DFT results

PET-MAD-S 1.6 (machine-learned potential) predicts that Hg₄PbSeTe₄ in R3m has a cell volume V (hexagonal axes) of 1095 Å³ and a number of atoms in the cell of 30. r2SCANh gives PbLaO2Cl in I4mm a cell volume V of 209.8 Å³ and a number of formula units Z of 2. r2SCAN gives SrLiIBr₂ in P6₃/mmc a cell volume V of 338.0 Å³, a number of atoms in the cell of 10 and a volume per atom of 33.80 Å³. BEEF-vdW predicts that OsScLu₂C₄ in Immm has a cell volume V of 202.2 Å³ and a number of formula units Z of 2. r2SCAN predicts that CsSrIrH6 in P312 has a cell volume V (9 atoms) of 165.4 Å³. SevenNet-0 (machine-learned potential) gives BiCsF₆ in R3̄ a cell volume V (hexagonal axes, 24 atoms) of 498.2 Å³. HSE06 gives RhNiMnSc in Pmmm a cell volume V (Z = 1) of 60.01 Å³ and a volume per atom of 15.00 Å³. PET-MAD-S 1.6 (machine-learned potential) gives ScYN₂ in C2/m a cell volume V of 313.5 Å³ and a number of atoms in the cell of 24. HSE06+D3 gives CO₂ in P4₂/mnm (remark: doubtful: two programs disagree under rVV10) a cell volume V (6 atoms) of 90.62 Å³. HSE06 predicts that Ca₂SiSe₅ in Cm has a cell volume V of 427.5 Å³ and a number of atoms in the cell of 16. PBEsol predicts that AlV in P2₁/m has a cell volume V of 55.58 Å³, a number of atoms in the cell of 4 and a volume per atom of 13.90 Å³. LDA predicts that MoHfCO in P3m1 has a cell volume V (Z = 1) of 43.78 Å³.